- Ni(001) on Sb2O3(100) (valentinite structure): r2SCAN+rVV10 with HSE06 band edges Schottky barrier height for electrons 1.27 eV
- BrFeHO [C2/m, #12]: r2SCAN+U+rVV10 electron band mass 7.70 m_0
- InAl3P4 [P-43m], P vacancy: HSE06 no-phonon line energy for hole trapping by the defect in charge state 0 1.70 eV, lattice relaxation energy for hole capture by the 0 charge state 0.43 eV, avg. phonon energy (h⁺ capture at q = 0) 27 meV, lower bound on the HR factor for hole capture at charge 0 15.8, classical activation barrier to radiationless hole capture at a centre of charge 0 0.92 eV, photoluminescence peak energy for radiative recombination of a valence-band hole with the defect in charge state 0 1.27 eV
- Cd7S4Se2Te [Cm, #8]: PBEsol heat of formation -0.57 eV/atom
- CuO21P6Ta2 [P21/c, #14]: r²SCAN electron band mass 16.00 m_0
- Nb3RuTi2 [P63/mmc, #194]: r²SCAN titanium 3d density of states at the Fermi energy per eV per titanium atom 0.63, niobium 4d density of states at the Fermi energy per eV per niobium atom 0.49, ruthenium 4d density of states at the Fermi energy per eV per ruthenium atom 0.19
- BiGeRh2 [Pmc21, #26]: r²SCAN mean Bader effective charge QB of Rh -0.43 e, mean Bader effective charge QB of Ge 0.38 e, mean Bader effective charge QB of Bi 0.49 e
- B2 LaMg [Pm-3m, #221]: BEEF-vdW heat of formation -0.12 eV/atom; vs lab value: formation enthalpy -24.3 kJ/mol (298 K)